crystal & space group & system & theory & remark & shortest distance from Ba to its first shell of neighbours [Å] \\
\hline
Ba$_{4}$O$_{3}$ & P-43m, No. 215 & +3.6% (111) biaxial strain & HSE06 & doubtful: two programs disagree under PBEsol & 2.526 \\